DFT results

Formula, Symmetry, Method, Remark, Result
orthorhombic calcium scandium oxide (CaSc3O5), Cmcm, GGA-PBE, -, total magnetic moment 0.00 μB per formula unit
rhombohedral scandium manganese nitride (Sc3MnN), R-3c, WC, another spin order may be lower, magnetic moment 2.93 μB/formula unit